Computed values

ZnSiO$_{3}$ ilmenite(11$\bar{2}$0) surface, d$_{slab}$ = 9.5 Å by LDA -> surface ionization energy 7.45 eV